First-principles data

Compound & Symmetry & Case & Method & ε_inf specified in the AMSET settings \\
\hline
Ag2PdO2 & Immm, orthorhombic & temperature: 300, bands: hse06, carriers: electrons, doping: 19 & perturbation theory (r2SCAN) & 10.1 \\
Mg2Sn2As3P & C2 & temperature: 900, bands: hse06, carriers: electrons, doping: 19 & perturbation theory (r2SCAN) & 9.3 \\
InGaAsP & R3m, rhombohedral & - & perturbation theory (r2SCAN) & 11.2 \\
digallium tetrachloride (GaCl2) & Pnna, orthorhombic & - & perturbation theory (r2SCAN) & 3.4 \\